Calculated properties

At the HSE06 level, LaN<sub>4</sub>ZnZr<sub>2</sub> (space group Cmcm, no. 63) shows a theoretical band gap E<sub>g</sub> of 0.00 eV. At the the RPA on formation and cohesion (on r2SCAN's orbitals) level, As<sub>3</sub>ScSrZr (space group P2<sub>1</sub>/m, no. 11) (remark: from hcp Zr and grey As) shows a formation energy in the random phase approximation of -1.31 eV/atom. According to HSE06 with spin–orbit coupling, p-type carriers in tetragonal AgCl<sub>2</sub>Cs has a peak thermoelectric power factor per relaxation time at 300 K of 16 ×10¹⁰ W/(m K² s), a peak thermoelectric power factor per relaxation time at 600 K of 31 ×10¹⁰ W/(m K² s) and a peak thermoelectric power factor per relaxation time at 900 K of 44 ×10¹⁰ W/(m K² s). According to r2SCAN+U shifted to the HSE06 gap, Sr2YCu2NiO7 (space group Ima2) has a refractive index n (λ → ∞) of 2.41, an electronic contribution to the dielectric constant of 5.83, an index of refraction at 589 nm of 2.89, a Δn(λ → ∞) of 0.008, an optical birefringence at 589 nm of 0.009 and a direct absorption edge (α = 1 μm⁻¹) of 2.35 eV.